{"compound": "Mg3CdZn4O8", "space_group": "Pm, #6", "method": "DFT (PBE)", "cell volume V [Å³]": 204.3, "number of formula units Z": 1}
{"compound": "Hf2AuC", "space_group": "Cmcm, #63", "method": "r2SCAN meta-GGA", "unit cell volume [Å³]": 256.6, "number of formula units Z": 4}
{"compound": "Zr3Ti2Ge3C", "space_group": "P63/mcm", "method": "r2SCAN meta-GGA", "cell volume V [Å³]": 294.1, "number of formula units Z": 2}
{"compound": "Hf3PtSi4", "space_group": "Pm, #6", "method": "MACE-MPA-0 (machine-learned potential)", "volume of the unit cell [Å³]": 134.4, "number of formula units Z": 1}
{"compound": "dititanium nitride (Ti2N)", "space_group": "Cmcm, #63", "method": "r2SCAN meta-GGA", "cell volume [Å³]": 304.6, "number of atoms in the cell": 24}
{"compound": "TaRu3", "space_group": "P63/mmc, #194", "method": "optB88-vdW", "volume of the unit cell [Å³]": 118.4, "number of atoms in the cell": 8}
{"compound": "Sr5Ca", "space_group": "Pmmn, #59", "method": "r2SCAN+rVV10", "conventional cell volume [Å³]": 639.7, "number of formula units Z": 2, "volume per atom [Å³]": 53.31}
{"compound": "Hf2AuCu", "space_group": "P4/mmm, #123", "method": "r2SCAN meta-GGA", "unit cell volume (4 atoms) [Å³]": 72.04, "volume per atom [Å³]": 18.01}
{"compound": "Ni2MnO4", "space_group": "Cmmm, #65", "method": "HSE06 hybrid DFT", "unit cell volume (14 atoms) [Å³]": 141.8, "volume per atom [Å³]": 10.13}
{"compound": "MgAs3P", "space_group": "Pc, #7", "method": "DFT (PBEsol)", "unit-cell volume [Å³]": 220.8, "number of formula units Z": 2, "volume per atom [Å³]": 22.08}
{"compound": "Cr5Ir", "space_group": "P4/mmm", "method": "DFT (PBEsol)", "volume of the unit cell (6 atoms) [Å³]": 69.97, "volume per atom [Å³]": 11.66}
{"compound": "Sr2Ca3O5", "space_group": "P21/m", "method": "r2SCAN meta-GGA", "unit cell volume [Å³]": 604.0, "number of formula units Z": 4, "volume per atom [Å³]": 15.10}